Computed values

| crystal | symmetry | functional | result |
|---|---|---|---|
| Rb₄S₅U | I4, no. 79 | r²SCAN+rVV10 | band centre from the valence band top (filled shells, S 3p) -1.34 eV |
| In4As3P | P-43m | r²SCAN+rVV10 | band centre from the valence band top (filled shells, As 4p) -2.51 eV; electrons per atom (filled shells, P 3p) 3.8; band centre from the valence band top (filled shells, P 3p) -2.78 eV |
| ordered AlSb₀.₅P₀.₅ | P4̄m2, no. 115 | r²SCAN+rVV10 | band centre from the valence band top (filled shells, P 3p) -3.26 eV |
| Rb2PbHgI6 | P1 | r²SCAN+rVV10 | band centre from the valence band top (filled shells, Hg 5d) -6.33 eV; electrons per atom (filled shells, I 5p) 5.5; band centre from the valence band top (filled shells, I 5p) -1.31 eV |
| AlCuSeTe | I2₁2₁2₁, no. 24 | r2SCAN meta-GGA | band centre from the valence band top (filled shells, Te 5p) -3.15 eV; electrons per atom (filled shells, Se 4p) 4.7; band centre from the valence band top (filled shells, Se 4p) -3.87 eV |
| KAcS2 | R-3m | r²SCAN+rVV10 | band centre from the valence band top (filled shells, S 3p) -0.78 eV |
| Cl₆RhTl | C2, no. 5 | r²SCAN+rVV10 | band centre from the valence band top (filled shells, Cl 3p) -2.55 eV |
| BaS₂SeZr | P4/mmm, no. 123 | r²SCAN+rVV10 | band centre from the valence band top (filled shells, S 3p) -2.43 eV |
| Rb2CaSn2Se4 | C2/m | r²SCAN+rVV10 | band centre from the valence band top (filled shells, Se 4p) -2.64 eV |
| Cl₆InRb₃Tl₂ | C2/m, no. 12 | r²SCAN+rVV10 | band centre from the valence band top (filled shells, In 5s) -1.92 eV; electrons per atom (filled shells, In 5p) 0.7; electrons per atom (filled shells, Cl 3p) 5.6; band centre from the valence band top (filled shells, Cl 3p) -2.14 eV |
| BiI₆MnRb | P312, no. 149 | r²SCAN+U+rVV10 | band centre from the valence band top (filled shells, Mn 3d) -3.52 eV; electrons per atom (filled shells, I 5p) 5.4; band centre from the valence band top (filled shells, I 5p) -1.28 eV |
| AgCsHfSe₃ | P2₁/m, no. 11 | r²SCAN+rVV10 | band centre from the valence band top (filled shells, Se 4p) -2.73 eV |
| Ba₃P₄Sn | Pnma, no. 62 | r²SCAN+rVV10 | band centre from the valence band top (filled shells, P 3p) -1.89 eV |
| Br₆CeCs₂In | Pmmn, no. 59 | r²SCAN+U | band centre from the valence band top (filled shells, In 5s) -2.49 eV; electrons per atom (filled shells, In 5p) 0.8; electrons per atom (filled shells, Br 4p) 5.5; band centre from the valence band top (filled shells, Br 4p) -2.41 eV |
| SiC3H9Cl | P21/m | r²SCAN+rVV10 | band centre from the valence band top (filled shells, Cl 3p) -1.39 eV |
| Rb₂S₃Sn | P1̄, no. 2 | r²SCAN+rVV10 | band centre from the valence band top (filled shells, S 3p) -1.17 eV |